First-principles data

[r2SCAN] Ti2CBi (space group P63/mmc): bulk modulus = 124 GPa
[HSE06] Bi2O5 (space group C2/c), on the lattice of Sb2O5: theoretical E_g (direct) = 0.706 eV
[HSE06] 2H-zinc selenide, +3% uniaxial strain along [1-100]: theoretical bandgap energy = 2.35 eV; vs measured: unstrained ZnSe (wurtzite, P63mc): band gap 2.8 eV (0 K, direct)
[r²SCAN+rVV10] Y6Te3Se2 (space group R-3m): formation energy = -1.56 eV/atom